Calculated properties

Cu2MnSiS3Se in Cm, #8 was studied in DFT (PBEsol) (remark: another spin order may be lower), where its magnetic moment equals 5.00 μB/formula unit.
Within r2SCAN meta-GGA, RuFeCu4 in Pmmm, #47 (remark: another spin order may be lower) is found to have a net magnetic moment of 3.37 μB per formula unit.
Rb2LiAgTeS in P2/m, #10 was studied in HSE06+D3, where its net magnetic moment equals 0.00 μB per formula unit.
Within r2SCAN meta-GGA, CrTi4S8 in C2/m, #12 is found to have a net magnetic moment of 0.00 μB/formula unit.
Nb8Si in R-3, #148 was studied in r2SCAN meta-GGA, where its net magnetic moment equals 0.00 μB per formula unit.
Zr5RuSb3 in P63/mcm, #193 was studied in r2SCAN meta-GGA, where its total spin moment equals 0.00 μB/formula unit.
Mg4Te3Se in P-4m2, #115 was studied in r2SCAN meta-GGA, where its magnetic moment equals 0.00 μB/formula unit.
Within DFT-LDA, PdCrO2 delafossite (remark: not the ground state) is found to have a magnetic moment of 2.71 μB/formula unit.
NbBe5 in P6/mmm, #191 was studied in DFT (PBE), where its magnetic moment per formula unit equals 0.00 μB.
Within r2SCAN+rVV10, Pd2SnAs in P21/c is found to have a total spin moment per formula unit of 0.00 μB.
Mn2OSe in R-3m, #166 was studied in BLYP, where its total magnetic moment equals 0.00 μB/formula unit.
Within r2SCAN meta-GGA, NbTaCr2C4 in R-3m (remark: another spin order may be lower) is found to have a magnetic moment per formula unit of 4.62 μB.
SbVAs2Br2 in P-6m2, #187 was studied in DFT (PBE) (remark: another spin order may be lower), where its magnetic moment equals 0.81 μB/formula unit.
La2NiBi in Pnma, #62 was studied in r2SCAN+rVV10, where its total spin moment per formula unit equals 0.00 μB.
K3Ba2CeO6 in C2/m, #12 was studied in r2SCAN meta-GGA, where its total spin moment equals 1.00 μB per formula unit.
Within BLYP, Cs2IrCl2Br4 in I4/mmm, #139 (remark: doubtful: the smearing may have much effect on the result) is found to have a magnetic moment of 0.72 μB/formula unit.
B3AsO6 in Cc, #9 was studied in r2SCAN meta-GGA, where its net magnetic moment equals 0.00 μB per formula unit.
Within r2SCAN meta-GGA, Sr3TlN in C2/m, #12 is found to have a magnetic moment per formula unit of 0.00 μB.
Within DFT (PBEsol), UGeO4 in I41/amd, #141 (remark: other calculations of this phase find no net moment) is found to have a net moment of 2.00 μB/formula unit.
PtCuNi in P3m1, #156 was studied in AM05 (remark: doubtful; another spin order may be lower), where its total spin moment per formula unit equals 0.51 μB.
CsCu2I3 in Cmcm, #63 was studied in r2SCAN meta-GGA, where its magnetic moment equals 0.00 μB/formula unit.
BaLaZn2Si2 in P-3m1, #164 was studied in r2SCAN meta-GGA, where its net moment equals 0.00 μB/formula unit.
Within DFT (PBEsol), RbTa7Mo2N10 in P-6m2, #187 is found to have a magnetic moment per formula unit of 0.00 μB.
Within HSE06 hybrid DFT, Bi13O20 in P23, #195 is found to have a magnetic moment per formula unit of 0.00 μB.